First-principles data

SnNb$_5$Se$_8$ [C2/m]
functional: r2SCAN
elastic constant C$_{44}$: 21.1 GPa
elastic constant C$_{55}$: 45.9 GPa
elastic constant C$_{66}$: 25.2 GPa
elastic constant C$_{15}$: 2.9 GPa
elastic constant C$_{25}$: 1.9 GPa
elastic constant C$_{35}$: 12.7 GPa

beta-titanium(IV) hydrogen phosphate
functional: r2SCAN+rVV10
elastic constant C$_{44}$: 18.6 GPa
elastic constant C$_{55}$: 37.4 GPa
elastic constant C$_{66}$: 17.2 GPa
elastic constant C$_{15}$: 17.9 GPa
elastic constant C$_{25}$: 3.7 GPa
elastic constant C$_{35}$: -0.4 GPa

Ba$_3$AlF$_9$ [Pnma]
functional: r2SCAN
elastic constant C$_{44}$: 11.0 GPa
elastic constant C$_{55}$: 28.5 GPa
elastic constant C$_{66}$: 23.7 GPa

C$_{24}$H$_{34}$N$_2$O$_2$Si$_2$ [P$\bar{1}$]
functional: r2SCAN+rVV10
elastic constant C$_{24}$: 0.7 GPa
elastic constant C$_{25}$: 2.2 GPa
elastic constant C$_{26}$: 3.7 GPa
elastic constant C$_{34}$: 1.2 GPa
elastic constant C$_{35}$: 1.7 GPa
elastic constant C$_{36}$: -0.3 GPa

C2H6BaN4O5 [P21/c]
functional: r2SCAN+rVV10
elastic constant C$_{46}$: -0.1 GPa

MnSc$_2$Se$_2$S$_2$ [Cm]
functional: r2SCAN and PBEsol+U
elastic constant C$_{11}$: 93.1 GPa
elastic constant C$_{12}$: 27.7 GPa
elastic constant C$_{13}$: 46.1 GPa
elastic constant C$_{22}$: 126 GPa
elastic constant C$_{23}$: 40.3 GPa
elastic constant C$_{33}$: 108 GPa

La$_2$OSe$_2$ [Pnma]
functional: r2SCAN+rVV10
elastic constant C$_{11}$: 71.5 GPa
elastic constant C$_{12}$: 41.9 GPa
elastic constant C$_{13}$: 34.5 GPa
elastic constant C$_{22}$: 127 GPa
elastic constant C$_{23}$: 46.8 GPa
elastic constant C$_{33}$: 128 GPa

KBCF$_6$ [P2$_1$/c]
functional: r2SCAN
elastic constant C$_{44}$: 7.5 GPa
elastic constant C$_{55}$: 10.5 GPa
elastic constant C$_{66}$: 3.7 GPa
elastic constant C$_{15}$: -5.0 GPa
elastic constant C$_{25}$: -2.2 GPa
elastic constant C$_{35}$: 2.2 GPa

Sc$_5$ZrNi$_6$ [Cmmm]
functional: r2SCAN
elastic constant C$_{11}$: 188 GPa
elastic constant C$_{12}$: 89.4 GPa
elastic constant C$_{13}$: 85.3 GPa
elastic constant C$_{22}$: 184 GPa
elastic constant C$_{23}$: 86.2 GPa
elastic constant C$_{33}$: 188 GPa

POCl$_2$F [P2$_1$/c]
functional: r2SCAN+rVV10
elastic constant C$_{44}$: 9.5 GPa
elastic constant C$_{55}$: 4.8 GPa
elastic constant C$_{66}$: 6.5 GPa
elastic constant C$_{15}$: -0.9 GPa
elastic constant C$_{25}$: -1.1 GPa
elastic constant C$_{35}$: 0.9 GPa

PdTiTe$_4$ [P2/m]
functional: r2SCAN+rVV10
elastic constant C$_{46}$: -9.4 GPa

Sr$_3$Ca$_4$Au$_4$ [Immm]
functional: r2SCAN
elastic constant C$_{11}$: 46.3 GPa
elastic constant C$_{12}$: 30.1 GPa
elastic constant C$_{13}$: 31.7 GPa
elastic constant C$_{22}$: 50.7 GPa
elastic constant C$_{23}$: 24.1 GPa
elastic constant C$_{33}$: 50.7 GPa